{"compound": "interstitial lithium at the interface of Si₀.₅Ge₀.₅ grown on (001)-oriented germanium", "system": "1.55×10¹⁴ cm⁻²", "method": "HSE06 hybrid DFT", "remark": "the alloy is an ordered stand-in", "segregation energy from bulk Ge [eV]": -0.06, "impurity segregation energy (interface minus bulk Si₀.₅Ge₀.₅) [eV]": 0.10, "relative solute energy in bulk Si₀.₅Ge₀.₅ (solute in bulk Ge taken as zero) [eV]": -0.17}